Calculated properties

r2SCAN gives MgBa$_2$Ge$_2$ in P4/mbm, tetragonal a cell volume V of 312.1 Å³ and a number of formula units Z of 2.
HISS predicts that ZnCaAs in C2/m, monoclinic has a volume of the unit cell of 274.8 Å³ and a number of atoms in the cell of 12.
r2SCAN predicts that melilite-type Be$_2$Pr$_2$SiO$_7$ has a conventional cell volume (Z = 2) of 277.0 Å³ and a volume per atom of 11.54 Å³.
PET-OMat-S (machine-learned potential) predicts that Cd2Zn3TeSSe3 in Pm has a unit cell volume of 529.2 Å³ and a number of formula units Z of 2.